Computed values

| formula | space group | method | result |
|---|---|---|---|
| cotunnite-type CaH2 | Pnma | PBEsol | unit cell volume 137.1 Å³; number of formula units Z 4; volume per atom 11.42 Å³ |
| ReTiSe4 | Cmmm | r2SCAN | unit cell volume (Z = 2) 259.7 Å³ |